Calculated properties

Ta<sub>2</sub>NbRu (110) in Fm-3m, 11.3 Å thick film
functional: r2SCAN+SOC
density of states within about 0.2 eV of the Fermi level: 0.793 states/eV per atom

ZnIn<sub>5</sub> in Cmmm
functional: PBEsol+D3(BJ)
density of states within about 0.2 eV of the Fermi level: 0.445 states/eV per atom

SrMgPt2Sn in I-4m2
functional: optB88-vdW
density of states within about 0.2 eV of the Fermi level: 0.449 states/eV per atom

Al<sub>5</sub>Ni<sub>4</sub> in I4/mmm
functional: r²SCAN
density of states within about 0.2 eV of the Fermi level: 0.371 states/eV per atom

silver fluoride in P6<sub>3</sub>/mmc, (0001) biaxial strain, ε = -2.4%
functional: LDA
remark: doubtful: it relaxed to a cell whose proportions differ from the given one's by over 8%
density of states within about 0.2 eV of the Fermi level: 0.242 states/eV per atom
mean Fermi velocity: 1.492 10⁵ m/s
energy relative to the unstrained cell: 5.768 meV/atom
mean in-plane stress, positive in tension: -2.805 GPa

Al<sub>5</sub>MoRh<sub>4</sub> in P4/mmm, with the lattice vectors of Ti<sub>5</sub>MoRh<sub>4</sub>
functional: SCAN
density of states within about 0.2 eV of the Fermi level: 0.473 states/eV per atom
spin polarisation near the Fermi level: 19.46 %
largest spin moment on one atom: 1.112 μB

InSn in P4/mmm
functional: SCAN
density of states within about 0.2 eV of the Fermi level: 0.550 states/eV per atom
Drude plasma energy (mean over directions): 9.608 eV
Drude plasma energy (in the basal plane): 10.01 eV
Drude plasma energy (along c): 8.759 eV
resistivity times mean free path, ρλ (mean over directions): 7.599 10⁻¹⁶ Ω m²
resistivity times mean free path, ρλ (in the basal plane): 7.159 10⁻¹⁶ Ω m²

Ba<sub>2</sub>Au (001) in Fd-3m, 9.9 Å thick film
functional: PBEsol
density of states within about 0.2 eV of the Fermi level: 0.943 states/eV per atom